First-principles data

## yttrium silver sulfide (YAgS2) (#166)
r²SCAN+rVV10, harmonic results
lowest optical phonon at Γ (negative if imaginary) by r2SCAN: 48 cm⁻¹
highest phonon at Γ without the LO shift by r2SCAN: 281 cm⁻¹
lowest phonon among the waves that double the cell (negative if imaginary) by r2SCAN: 17 cm⁻¹
most imaginary phonon (negative, or 0 if there is none) by r2SCAN: 0 cm⁻¹
top of the phonon spectrum by r2SCAN: 312 cm⁻¹
mean phonon frequency by r2SCAN: 156 cm⁻¹

## F3OPa (#9)
r²SCAN+rVV10, harmonic results
lowest optical phonon at Γ (negative if imaginary) by r2SCAN: 114 cm⁻¹
highest phonon at Γ without the LO shift by r2SCAN: 747 cm⁻¹
lowest phonon among the waves that double the cell (negative if imaginary) by r2SCAN: 60 cm⁻¹
most imaginary phonon (negative, or 0 if there is none) by r2SCAN: 0 cm⁻¹
top of the phonon spectrum by r2SCAN: 817 cm⁻¹
mean phonon frequency by r2SCAN: 266 cm⁻¹

## lanthanum iridium germanide (LaIr2Ge2) (#129), element: Ge
r²SCAN, harmonic results
lowest optical phonon at Γ (negative if imaginary) by r2SCAN: 61 cm⁻¹
highest phonon at Γ without the LO shift by r2SCAN: 262 cm⁻¹
lowest phonon among the waves that double the cell (negative if imaginary) by r2SCAN: 37 cm⁻¹
most imaginary phonon (negative, or 0 if there is none) by r2SCAN: 0 cm⁻¹
top of the phonon spectrum by r2SCAN: 262 cm⁻¹
mean phonon frequency by r2SCAN: 143 cm⁻¹

## Li-Mg-Hg compound LiMgHg2 (#123)
r²SCAN, harmonic results
lowest optical phonon at Γ (negative if imaginary) by r2SCAN: 49 cm⁻¹
highest phonon at Γ without the LO shift by r2SCAN: 280 cm⁻¹
lowest phonon among the waves that double the cell (negative if imaginary) by r2SCAN: 30 cm⁻¹
most imaginary phonon (negative, or 0 if there is none) by r2SCAN: 0 cm⁻¹
top of the phonon spectrum by r2SCAN: 303 cm⁻¹
mean phonon frequency by r2SCAN: 143 cm⁻¹

## Rh-Be compound Rh2Be (#139)
r²SCAN, harmonic results
lowest optical phonon at Γ (negative if imaginary) by r2SCAN: 112 cm⁻¹
highest phonon at Γ without the LO shift by r2SCAN: 471 cm⁻¹
lowest phonon among the waves that double the cell (negative if imaginary) by r2SCAN: 103 cm⁻¹
most imaginary phonon (negative, or 0 if there is none) by r2SCAN: 0 cm⁻¹
top of the phonon spectrum by r2SCAN: 471 cm⁻¹
mean phonon frequency by r2SCAN: 251 cm⁻¹

## strontium magnesium vanadium nitride (SrMgVN3) (#4)
r²SCAN, harmonic results
lowest optical phonon at Γ (negative if imaginary) by r2SCAN: 109 cm⁻¹
highest phonon at Γ without the LO shift by r2SCAN: 878 cm⁻¹
lowest phonon among the waves that double the cell (negative if imaginary) by r2SCAN: 23 cm⁻¹
most imaginary phonon (negative, or 0 if there is none) by r2SCAN: 0 cm⁻¹
top of the phonon spectrum by r2SCAN: 911 cm⁻¹
mean phonon frequency by r2SCAN: 388 cm⁻¹

## IrSSb (#29), element: Sb
r²SCAN, harmonic results
lowest optical phonon at Γ (negative if imaginary) by r2SCAN: 109 cm⁻¹
highest phonon at Γ without the LO shift by r2SCAN: 364 cm⁻¹
lowest phonon among the waves that double the cell (negative if imaginary) by r2SCAN: 69 cm⁻¹
most imaginary phonon (negative, or 0 if there is none) by r2SCAN: 0 cm⁻¹
top of the phonon spectrum by r2SCAN: 364 cm⁻¹
mean phonon frequency by r2SCAN: 213 cm⁻¹

## Ba3ScSe3Te2 (#193)
r²SCAN+rVV10, harmonic results
lowest optical phonon at Γ (negative if imaginary) by r2SCAN: 52 cm⁻¹
highest phonon at Γ without the LO shift by r2SCAN: 297 cm⁻¹
lowest phonon among the waves that double the cell (negative if imaginary) by r2SCAN: 25 cm⁻¹
top of the phonon spectrum by r2SCAN: 297 cm⁻¹